First-principles data

1. Ag2CdSiS4 (Pmn21), holes: HSE06 with spin–orbit coupling peak relaxation-time-normalized power factor at room temperature with S at least 100 μV K⁻¹ in absolute value 5.8 ×10¹⁰ W/(m K² s)
2. HgSnSe (P3m1, trigonal), mobile holes (h⁺): r²SCAN with spin–orbit coupling (remark: The undoped crystal's own electrons and holes change the coefficient by 10 μV/K or more up to 10²⁰ per cm³ at 300 K, up to 10²¹ at 600 K and up to 10²¹ at 900 K, and the second set's often at heavier doping and lower temperature too. Those values, of which some even have their sign reversed, hang on the overlap, and on giving electrons and holes the same relaxation time. r2SCAN can close a real gap. HSE06 gives these bands no gap) (S²σ/τ)_max at room temperature 4.6 ×10¹⁰ W/(m K² s), (S²σ/τ)_max at T = 600 K 13 ×10¹⁰ W/(m K² s), (S²σ/τ)_max at T = 900 K 17 ×10¹⁰ W/(m K² s)
3. GaNbO4 (P2/c, monoclinic), conduction-band electrons: HSE06 with spin–orbit coupling peak relaxation-time-normalized power factor at room temperature with S at least 100 μV K⁻¹ in absolute value 14 ×10¹⁰ W/(m K² s)
4. InSiP3 (Pnma), electrons: r²SCAN with spin–orbit coupling (remark: The undoped crystal's own electrons and holes change the coefficient by 10 μV/K or more up to 10¹⁸ per cm³ at 300 K, up to 10¹⁹ at 600 K and up to 10²⁰ at 900 K, and the second set's often at heavier doping and lower temperature too. Those values hang on the gap, and on giving electrons and holes the same relaxation time. r2SCAN usually makes a gap too narrow. HSE06 gives these bands a gap of 0.50 eV) peak relaxation-time-normalized power factor at room temperature with S at least 100 μV K⁻¹ in absolute value 8.5 ×10¹⁰ W/(m K² s)
5. MgCdSi2P4 (I-4), electrons: HSE06 with spin–orbit coupling peak relaxation-time-normalized power factor at room temperature with S at least 100 μV K⁻¹ in absolute value 2.6 ×10¹⁰ W/(m K² s), peak relaxation-time-normalized power factor at 600 K with S at least 100 μV K⁻¹ in absolute value 19 ×10¹⁰ W/(m K² s), peak relaxation-time-normalized power factor at 900 K with S at least 100 μV K⁻¹ in absolute value 44 ×10¹⁰ W/(m K² s)
6. Cu2SiSe3 (Cc, monoclinic), mobile holes (h⁺): HSE06 with spin–orbit coupling peak relaxation-time-normalized power factor at room temperature with S at least 100 μV K⁻¹ in absolute value 11 ×10¹⁰ W/(m K² s)
7. In3AlSb4 (P-43m, cubic), conduction-band electrons: HSE06 with spin–orbit coupling (S²σ/τ)_max at room temperature 6.4 ×10¹⁰ W/(m K² s), (S²σ/τ)_max at T = 600 K 22 ×10¹⁰ W/(m K² s), (S²σ/τ)_max at T = 900 K 43 ×10¹⁰ W/(m K² s)
8. GaGeAsS (P3m1, trigonal), conduction-band electrons: HSE06 with spin–orbit coupling (S²σ/τ)_max at room temperature 27 ×10¹⁰ W/(m K² s), (S²σ/τ)_max at T = 600 K 70 ×10¹⁰ W/(m K² s), (S²σ/τ)_max at T = 900 K 110 ×10¹⁰ W/(m K² s)
9. Ca[B(OH)4]2·2H2O (P2/c, monoclinic), conduction-band electrons: r²SCAN with spin–orbit coupling (S²σ/τ)_max at room temperature 3.1 ×10¹⁰ W/(m K² s), (S²σ/τ)_max at T = 600 K 8.5 ×10¹⁰ W/(m K² s), (S²σ/τ)_max at T = 900 K 15 ×10¹⁰ W/(m K² s)
10. full-Heusler Fe2NbAl (Fm-3m, cubic), mobile holes (h⁺): r²SCAN with spin–orbit coupling (remark: The undoped crystal's own electrons and holes change the coefficient by 10 μV/K or more up to 10¹⁸ per cm³ at 600 K and up to 10²⁰ at 900 K, and the second set's often at heavier doping and lower temperature too. Those values hang on the gap, and on giving electrons and holes the same relaxation time) peak relaxation-time-normalized power factor at room temperature with S at least 100 μV K⁻¹ in absolute value 18 ×10¹⁰ W/(m K² s)
11. InGaTe3 (Cc, monoclinic), conduction-band electrons: r²SCAN with spin–orbit coupling (remark: The undoped crystal's own electrons and holes change the coefficient by 10 μV/K or more up to 10¹⁸ per cm³ at 900 K, and the second set's often at heavier doping and lower temperature too. Those values hang on the gap, and on giving electrons and holes the same relaxation time. r2SCAN usually makes a gap too narrow. HSE06 gives these bands a gap of 1.18 eV) (S²σ/τ)_max at room temperature 11 ×10¹⁰ W/(m K² s), (S²σ/τ)_max at T = 600 K 34 ×10¹⁰ W/(m K² s), (S²σ/τ)_max at T = 900 K 62 ×10¹⁰ W/(m K² s)
12. Mg9Si5 (P63/m), electrons: HSE06 with spin–orbit coupling (S²σ/τ)_max at room temperature 14 ×10¹⁰ W/(m K² s), (S²σ/τ)_max at T = 600 K 37 ×10¹⁰ W/(m K² s), (S²σ/τ)_max at T = 900 K 59 ×10¹⁰ W/(m K² s)
13. K2YF5 (Pnma, orthorhombic), conduction-band electrons: r²SCAN with spin–orbit coupling (S²σ/τ)_max at room temperature 3.1 ×10¹⁰ W/(m K² s), (S²σ/τ)_max at T = 600 K 8.8 ×10¹⁰ W/(m K² s), (S²σ/τ)_max at T = 900 K 15 ×10¹⁰ W/(m K² s)
14. TiRuGe (Ima2, orthorhombic), mobile holes (h⁺): HSE06 with spin–orbit coupling (S²σ/τ)_max at room temperature 0.25 ×10¹⁰ W/(m K² s), (S²σ/τ)_max at T = 600 K 0.29 ×10¹⁰ W/(m K² s), (S²σ/τ)_max at T = 900 K 0.0046 ×10¹⁰ W/(m K² s)
15. La4Ge3 (I-43d, cubic), mobile holes (h⁺): HSE06 with spin–orbit coupling (S²σ/τ)_max at room temperature 3.7 ×10¹⁰ W/(m K² s), (S²σ/τ)_max at T = 600 K 10 ×10¹⁰ W/(m K² s), (S²σ/τ)_max at T = 900 K 17 ×10¹⁰ W/(m K² s)
16. rhombohedral KNbO3 (R3m, rhombohedral), mobile holes (h⁺): r²SCAN with spin–orbit coupling (S²σ/τ)_max at room temperature 39 ×10¹⁰ W/(m K² s), (S²σ/τ)_max at T = 600 K 70 ×10¹⁰ W/(m K² s), (S²σ/τ)_max at T = 900 K 91 ×10¹⁰ W/(m K² s)
17. Cu3N (Pm-3m, cubic), conduction-band electrons: r²SCAN with spin–orbit coupling (remark: The undoped crystal's own electrons and holes change the coefficient by 10 μV/K or more up to 10¹⁸ per cm³ at 300 K, up to 10¹⁹ at 600 K and up to 10²⁰ at 900 K, and the second set's often at heavier doping and lower temperature too. Those values hang on the gap, and on giving electrons and holes the same relaxation time. r2SCAN usually makes a gap too narrow. HSE06 gives these bands a gap of 0.76 eV) (S²σ/τ)_max at room temperature 12 ×10¹⁰ W/(m K² s), (S²σ/τ)_max at T = 600 K 33 ×10¹⁰ W/(m K² s), (S²σ/τ)_max at T = 900 K 58 ×10¹⁰ W/(m K² s)
18. Ag2TiO3 (C2/c, monoclinic), mobile holes (h⁺): r²SCAN with spin–orbit coupling (S²σ/τ)_max at room temperature 9.0 ×10¹⁰ W/(m K² s), (S²σ/τ)_max at T = 900 K 14 ×10¹⁰ W/(m K² s)
19. Sr2AuAs (Fm-3m), holes: HSE06 with spin–orbit coupling (S²σ/τ)_max at room temperature 24 ×10¹⁰ W/(m K² s), (S²σ/τ)_max at T = 600 K 73 ×10¹⁰ W/(m K² s), (S²σ/τ)_max at T = 900 K 130 ×10¹⁰ W/(m K² s)
20. YbClF (P4/nmm, tetragonal), conduction-band electrons: r²SCAN with spin–orbit coupling (remark: The undoped crystal's own electrons and holes change the coefficient by 10 μV/K or more up to 10¹⁹ per cm³ at 600 K and up to 10²⁰ at 900 K, and the second set's often at heavier doping and lower temperature too. Those values hang on the gap, and on giving electrons and holes the same relaxation time. r2SCAN usually makes a gap too narrow. HSE06 gives these bands a gap of 2.61 eV) peak relaxation-time-normalized power factor at 600 K with S at least 100 μV K⁻¹ in absolute value 12 ×10¹⁰ W/(m K² s), peak relaxation-time-normalized power factor at 900 K with S at least 100 μV K⁻¹ in absolute value 26 ×10¹⁰ W/(m K² s)
21. ScP3O9 (Cc, monoclinic), mobile holes (h⁺): r²SCAN with spin–orbit coupling (remark: The holes are so heavy that they may hop rather than move in bands, which the calculation assumes) (S²σ/τ)_max at room temperature 8.5 ×10¹⁰ W/(m K² s), (S²σ/τ)_max at T = 600 K 7.9 ×10¹⁰ W/(m K² s), (S²σ/τ)_max at T = 900 K 7.1 ×10¹⁰ W/(m K² s)
22. Ba5SrTe6 (C2/m, monoclinic), mobile holes (h⁺): r²SCAN with spin–orbit coupling peak relaxation-time-normalized power factor at 600 K with S at least 100 μV K⁻¹ in absolute value 20 ×10¹⁰ W/(m K² s)
23. MgCd2S3 (Imm2, orthorhombic), conduction-band electrons: HSE06 with spin–orbit coupling (S²σ/τ)_max at room temperature 1.9 ×10¹⁰ W/(m K² s), (S²σ/τ)_max at T = 600 K 5.2 ×10¹⁰ W/(m K² s), (S²σ/τ)_max at T = 900 K 9.3 ×10¹⁰ W/(m K² s)
24. Sr2TiO4 (P2_1/c, monoclinic), conduction-band electrons: r²SCAN with spin–orbit coupling (S²σ/τ)_max at room temperature 7.4 ×10¹⁰ W/(m K² s), (S²σ/τ)_max at T = 600 K 13 ×10¹⁰ W/(m K² s), (S²σ/τ)_max at T = 900 K 15 ×10¹⁰ W/(m K² s)